First-principles data

| formula | symmetry | case | functional | remark | result |
|---|---|---|---|---|---|
| CsCoS2 | Immm | -0.75% biaxial strain in the (100) plane | PBEsol+DMFT | - | electronic heat capacity coefficient γ 20.324 mJ/(mol K²) |
| trigonal La<sub>3</sub>Sb<sub>2</sub>Te | P-3m1 | - | r2SCAN+rVV10 | - | energy above hull 7 meV/atom; cohesive energy 5.13 eV/atom; states at Fermi level 0.34 per eV per atom; unenhanced Sommerfeld coefficient 4.80 mJ/(mol K²); density 6.32 g/cm³; formation energy with spin-orbit coupling -1.666 eV/atom |
| tetragonal Ga<sub>5</sub>ScZn | P4/mmm | - | DFT (r2SCAN) | - | energy above hull 89 meV/atom; cohesive energy 3.02 eV/atom; states at Fermi level 0.26 per eV per atom; unenhanced Sommerfeld coefficient 4.27 mJ/(mol K²); density 6.19 g/cm³ |
| trigonal Ca<sub>7</sub>GaLiMg<sub>15</sub>O<sub>24</sub> | P3m1 | - | a learned potential, harmonic, on a structure that the potential relaxed and DFT didn't | - | ratio of the lowest phonon gap's upper edge to its lower (1 if there is no gap) by a learned potential 1; zero-point energy by a learned potential 67.6 meV per atom; vibrational entropy at 298 K by a learned potential 763 J/(mol K) |
| orthorhombic NNiSn<sub>3</sub> | Cmcm | - | PBEsol+DMFT | - | electronic heat capacity coefficient γ 4.805 mJ/(mol K²) |
| tetragonal ordered In<sub>0.75</sub>Al<sub>0.25</sub> | P4/mmm | - | DFT (r2SCAN) | - | cohesive energy 2.59 eV/atom; states at Fermi level 0.42 per eV per atom; unenhanced Sommerfeld coefficient 1.00 mJ/(mol K²); density 6.46 g/cm³ |
| cubic AuSiV<sub>6</sub> | Pm-3 | - | DFT (r2SCAN) | - | energy above hull 32 meV/atom; cohesive energy 4.80 eV/atom; states at Fermi level 0.84 per eV per atom; unenhanced Sommerfeld coefficient 15.76 mJ/(mol K²); density 8.13 g/cm³; formation energy with spin-orbit coupling -0.305 eV/atom |
| monoclinic Al<sub>2</sub>Cl<sub>8</sub>Sr | P2/c | - | r2SCAN+rVV10 | - | isochoric heat capacity (50 K) 96 J/(mol K); isochoric heat capacity (100 K) 166 J/(mol K); isochoric heat capacity (200 K) 223 J/(mol K); isochoric heat capacity (298 K) 246 J/(mol K); isochoric heat capacity (600 K) 266 J/(mol K); isochoric heat capacity (1000 K) 272 J/(mol K) |
| monoclinic Ag<sub>2</sub>Ba<sub>6</sub>Ir | P2<sub>1</sub>/c | - | DFT (r2SCAN) | - | energy above hull 4 meV/atom; cohesive energy 3.02 eV/atom; states at Fermi level 0.68 per eV per atom; unenhanced Sommerfeld coefficient 14.40 mJ/(mol K²); density 5.04 g/cm³; formation energy with spin-orbit coupling -0.217 eV/atom |
| orthorhombic AmScSe<sub>3</sub> | Cmcm | - | DFT (r2SCAN) | - | energy above hull 38 meV/atom; cohesive energy 4.65 eV/atom; states at Fermi level 0.56 per eV per atom; unenhanced Sommerfeld coefficient 6.60 mJ/(mol K²); density 7.13 g/cm³; formation energy with spin-orbit coupling -1.890 eV/atom |
| tetragonal Pd<sub>2</sub>TiZn<sub>3</sub> | P4mm | (110) surface plane, film thickness 4.5 Å | PBEsol+DMFT | - | electronic heat capacity coefficient γ 21.426 mJ/(mol K²) |
| CaAg4Zn8 | I4/mmm | - | DFT (r2SCAN) | - | energy above hull 81 meV/atom; cohesive energy 2.04 eV/atom; states at Fermi level 0.34 per eV per atom; unenhanced Sommerfeld coefficient 10.5 mJ/(mol K²); density 7.51 g/cm³ |
| RuInAs2 | Pmn21 | - | PET-MAD, harmonic, at constant volume, on a structure that the potential relaxed and DFT didn't | - | harmonic heat capacity at 298 K by a learned potential 93.6 J/(mol K) |
| amorphous C89Si11 at 3.146 g/cm³ | - | - | r2SCAN+rVV10 | a learned potential made the glass | vibrational entropy at 300 K 0.634 k_B per atom; zero-point energy 153 meV/atom |
| tetragonal AuCrRh<sub>6</sub> | P4/mmm | - | PBEsol+DMFT | - | electronic heat capacity coefficient γ 29.032 mJ/(mol K²) |
| orthorhombic AuHfSi | Pnma | - | DFT (r2SCAN) | - | energy above hull 33 meV/atom; cohesive energy 5.39 eV/atom; states at Fermi level 0.38 per eV per atom; unenhanced Sommerfeld coefficient 2.70 mJ/(mol K²); density 13.15 g/cm³; formation energy with spin-orbit coupling -0.602 eV/atom |
| orthorhombic AgO<sub>3</sub>Pd | Cmmm | - | DFT (r2SCAN) | - | energy above hull 12 meV/atom; cohesive energy 3.46 eV/atom; states at Fermi level 0.41 per eV per atom; unenhanced Sommerfeld coefficient 4.85 mJ/(mol K²); density 7.40 g/cm³ |
| amorphous Ge–Sb–Te–Se (24 at.% Ge, 43 at.% Sb, 7 at.% Te and 26 at.% Se) | - | - | r2SCAN+rVV10 | a learned potential made the glass | vibrational entropy at 300 K 5.29 k_B per atom; zero-point energy 22.4 meV/atom |
| Ti2CoAl3 | R-3m | at 8 GPa | PBEsol+DMFT | - | electronic heat capacity coefficient γ 16.512 mJ/(mol K²) |
| orthorhombic Ge<sub>2</sub>InLa<sub>2</sub> | Pbam | - | DFT (r2SCAN) | - | energy above hull 14 meV/atom; cohesive energy 4.46 eV/atom; states at Fermi level 0.38 per eV per atom; unenhanced Sommerfeld coefficient 4.40 mJ/(mol K²); density 6.71 g/cm³ |
| LaCoPdSb2 | P4/nmm | - | DFT (r2SCAN) | - | energy above hull 34 meV/atom; cohesive energy 4.34 eV/atom; states at Fermi level 0.39 per eV per atom; unenhanced Sommerfeld coefficient 4.65 mJ/(mol K²); density 8.65 g/cm³; formation energy with spin-orbit coupling -0.766 eV/atom |
| Ba2ZnSe3 | Pnma | - | r2SCAN+rVV10 | - | vibrational entropy (50 K) 38.4 J/(mol K); vibrational entropy (100 K) 105.0 J/(mol K); vibrational entropy (200 K) 196.2 J/(mol K); vibrational entropy (298 K) 253.2 J/(mol K); vibrational entropy (600 K) 356.4 J/(mol K); vibrational entropy (1000 K) 432.0 J/(mol K) |
| orthorhombic Ga<sub>2</sub>RuY | Pnma | - | DFT (r2SCAN) | - | energy above hull 5 meV/atom; cohesive energy 4.66 eV/atom; states at Fermi level 0.34 per eV per atom; unenhanced Sommerfeld coefficient 3.16 mJ/(mol K²); density 7.39 g/cm³ |
| orthorhombic BiLa<sub>3</sub>O<sub>7</sub> | Cmcm | - | DFT (r2SCAN) | - | vibrational entropy (50 K) 23 J/(mol K); vibrational entropy (100 K) 78 J/(mol K); vibrational entropy (200 K) 187 J/(mol K); vibrational entropy (298 K) 272 J/(mol K); vibrational entropy (600 K) 446 J/(mol K); vibrational entropy (1000 K) 582 J/(mol K) |
| orthorhombic RhY<sub>2</sub>Zn | Amm2 | - | DFT (r2SCAN) | - | energy above hull 26 meV/atom; cohesive energy 4.41 eV/atom; states at Fermi level 0.71 per eV per atom; unenhanced Sommerfeld coefficient 6.68 mJ/(mol K²); density 6.45 g/cm³ |
| orthorhombic CaTe<sub>4</sub>Y<sub>2</sub> | Imma | - | r2SCAN+rVV10 | - | vibrational entropy (50 K) 46.2 J/(mol K); vibrational entropy (100 K) 122.5 J/(mol K); vibrational entropy (200 K) 228.2 J/(mol K); vibrational entropy (298 K) 294.7 J/(mol K); vibrational entropy (600 K) 415.1 J/(mol K); vibrational entropy (1000 K) 504.0 J/(mol K) |
| Ba3CaH7 | Cmcm | - | DFT (r2SCAN) | - | energy above hull 53 meV/atom; cohesive energy 2.80 eV/atom; states at Fermi level 0.29 per eV per atom; unenhanced Sommerfeld coefficient 7.5 mJ/(mol K²); density 3.39 g/cm³ |
| trigonal BaBi<sub>2</sub>Sr<sub>2</sub> | P-3m1 | - | r2SCAN+rVV10 | - | isochoric heat capacity (50 K) 81.5 J/(mol K); isochoric heat capacity (100 K) 110.5 J/(mol K); isochoric heat capacity (200 K) 121.0 J/(mol K); isochoric heat capacity (298 K) 123.0 J/(mol K); isochoric heat capacity (600 K) 124.5 J/(mol K); isochoric heat capacity (1000 K) 124.5 J/(mol K) |
| orthorhombic AsScZr<sub>2</sub> | Cmcm | - | DFT (r2SCAN) | - | energy above hull 39 meV/atom; cohesive energy 5.37 eV/atom; states at Fermi level 0.54 per eV per atom; unenhanced Sommerfeld coefficient 5.08 mJ/(mol K²); density 5.94 g/cm³ |
| rhombohedral AuCs<sub>3</sub>Te<sub>2</sub> | R-3c | - | r2SCAN+rVV10 | - | vibrational entropy (50 K) 113.4 J/(mol K); vibrational entropy (100 K) 201.0 J/(mol K); vibrational entropy (200 K) 299.4 J/(mol K); vibrational entropy (298 K) 358.2 J/(mol K); vibrational entropy (600 K) 462.0 J/(mol K); vibrational entropy (1000 K) 538.2 J/(mol K) |
| SrMg3Pt | P21/m | - | DFT (r2SCAN) | - | energy above hull 83 meV/atom; cohesive energy 2.97 eV/atom; states at Fermi level 0.43 per eV per atom; unenhanced Sommerfeld coefficient 5.10 mJ/(mol K²); density 4.78 g/cm³; formation energy with spin-orbit coupling -0.429 eV/atom |
| monoclinic Mn<sub>5</sub>O<sub>8</sub> | C2/m | - | r2SCAN+U, quasi-harmonic to first order, at constant pressure, with the electrons' part, if any | - | heat capacity at constant pressure at 300 K by r2SCAN+U 239 J/(mol K) |